compound & space group & system & theory & remark & result \\
\hline
Sc5Pt4In & P4/mmm & - & r2SCAN & - & plasma energy ħω_p 5.53 eV; square root of the mean-square Fermi velocity 6.30 ×10⁵ m/s; figure of merit ρ_0λ 10.7 ×10⁻¹⁶ Ω m²; lowest Drude plasma frequency 4.35 eV; ω_p,max 6.03 eV; ρλ product along the best axis 9.26 ×10⁻¹⁶ Ω m² \\
L12 FeCu3 & Pm-3m & - & PBEsol & not the ground state & C12 155.6 GPa; C44 73.00 GPa; maximum site-projected spin moment 2.552 μ_B; Poisson's ratio (Hill) 0.396 \\
K2LaAtO6 & Fm-3m & - & r2SCAN & - & mean atomic volume 16 Å3/atom \\
SrHOBr (11-20) & P63mc & 10.4 Å thick film & HSE06 & - & theoretical minimum direct energy gap 5.473 eV \\
P63/mmc C(0001) on P-3m1 SrZn2P2(0001) & - & - & r2SCAN+rVV10 with HSE06 band edges & this method failed a lab check: a barrier's change between two metals on one substrate & electron barrier height 0.88 eV; hole barrier height 0.57 eV \\
MgTiPt & P-3m1 & - & r2SCAN & - & hyperbolic bandwidth 0.00 eV; interband ε_2 averaged over 800–2500 nm 40 \\
HgZn3STe3 & P3m1 & - & PBEsol & without LO-TO splitting & maximum zone-center phonon frequency (no LO-TO splitting) 303 cm⁻¹ \\
LaOs2B2 & Fddd & - & r2SCAN & - & modulus of elasticity in shear 66.4 GPa; tensile modulus 179 GPa; Poisson ratio 0.35; crystallographic density D_x 11.7 g cm⁻³; modulus of hydrostatic compression 198 GPa; universal anisotropy index (5G_V/G_R + K_V/K_R − 6) 0.63 \\